r2SCAN meta-GGA run on LaMgCuSn2 (I-4m2) finished: nearest neighbours (Cu–Sn) = 2.74 Å, nearest neighbours (Mg–Sn) = 2.74 Å, nearest neighbours (La–Sn) = 3.48 Å
DFT (PBEsol) run on SrRh2O6 (P-31m), (11-20) surface, 5.2 Å film finished: largest spin moment on one atom = 0.000 μB
r²SCAN+U run on Ba2BiCoO5 (Cmc21) finished: energy above hull = 76 meV/atom, density = 6.61 g/cm³, formation energy with spin-orbit coupling = -1.993 eV/atom
HISS run on Au4 Bi3 Ga3 (P3m1) finished: volume = 23 Å³ per atom